Calculated properties

Calculations on Th3P4-type Nd3Te4 with vdW-DF3-opt2 yield a unit cell volume (28 atoms) of 847.0 Å³ and a volume per atom of 30.25 Å³.